Simulation summary

Within DFT-r2SCAN, monoclinic SrIrAl11 (C2/m) is found to have a nearest neighbours (Al–Al) of 2.60 Å, a nearest neighbours (Ir–Al) of 2.60 Å and a nearest neighbours (Sr–Al) of 3.31 Å.
Within DFT-r2SCAN, tetragonal Sc6CuAuIn4 (I4/mmm) is found to have a lowest optical phonon at the zone centre (negative if imaginary) of -29.66 cm⁻¹.
the PbBr2 (001)/GaAs (111)A interface, lattice match 2 was studied in r2SCAN+rVV10 with HSE06 band edges, where its valence offset (film less substrate) equals -2.00 eV and its conduction offset (film less substrate) equals 0.212 eV.
Hole carriers in triclinic Hg2CdO2(SO4) (P-1) was studied in r2SCAN + SOC, where its Seebeck coefficient at 600 K (doping 1e+18 per cm³) equals 676 μV/K, its Seebeck coefficient at 600 K (doping 1e+19 per cm³) equals 478 μV/K, its Seebeck coefficient at 600 K (doping 1e+20 per cm³) equals 282 μV/K and its Seebeck coefficient at 600 K (doping 1e+21 per cm³) equals 98 μV/K.
spinel cadmium dichromium tetraoxide was studied in PBE+U (remark: the highest polar mode's), where its TO phonon at Γ equals 562 cm⁻¹.
Within DFT-r2SCAN, orthorhombic SrGd2O4 (Pnma) is found to have an energy above hull of 0.0 meV/atom, a cohesive energy of 6.54 eV/atom and a density of 7.31 g/cm³.
Within r2SCAN with HSE06 band edges, a lanthanum substitutional on barium (LaBa) in orthorhombic Ba4AgAuO6 (Cmcm) (Wyckoff position 8g (0.15, 0.93, 0.25)) is found to have a unpaired electrons (charge +1) of 0.00, a unpaired electrons (charge 0) of 1 and a unpaired electrons (charge -1) of 0.00.
Within r2SCAN+rVV10, the In (101)/Cs (110) interface, lattice match 3 is found to have a work of separation of 0.661 J/m², a shortest distance across of 3.59 Å and a contact potential of 1.84 eV.
orthorhombic K2TiF5 (Pnma) was studied in r2SCAN+U, where its isochoric specific heat at 298 K equals 0.793 J/(g K).
hexagonal SrAgAu (P-6m2) was studied in DFT-r2SCAN, where its plasma frequency equals 5.01 eV, its rms Fermi velocity equals 9.03 ×10⁵ m/s, its resistivity times mean free path equals 18.1 ×10⁻¹⁶ Ω m², its lowest plasma frequency equals 3.97 eV, its highest plasma frequency equals 5.46 eV and its resistivity times mean free path along best axis equals 15.6 ×10⁻¹⁶ Ω m².
Within DFT-r2SCAN, orthorhombic CsLiGd2O4 (Cmcm) is found to have a shear modulus of 48.1 GPa, a Young's modulus of 123 GPa, a Poisson ratio of 0.28, a density of 6.82 g/cm³, a hydrostatic bulk modulus of 92.7 GPa and a universal anisotropy index of 0.48.
Within r2SCAN+U+rVV10, orthorhombic MoN2F5 (Immm) is found to have an electron effective mass of 4.90 electron masses.
Within DFT-r2SCAN, cubic UCo2 (Fd-3m) is found to have an interband ε2 (3 eV) of 32 and an interband ε2 (5 eV) of 10.
Within DFT-r2SCAN, rhombohedral LaPt2Cu (R-3m) is found to have a unscreened plasma energy of free electrons of 3.11 eV, a least unscreened plasma energy over polarisations of 2.62 eV, a lowest plasmon of 12.77 eV, a plasmonic quality −ε1/ε2 at 633 nm of 0.12, a sunlight absorbed by an opaque piece of 41 % and a daylight through a 10 nm film of 22 %.
triclinic Rb4In2S5 (P-1) was studied in r2SCAN+rVV10, where its bulk modulus equals 22 GPa.
triclinic AgIBr (P-1) was studied in DFT-HSE06, where its computed band gap equals 1.60 eV.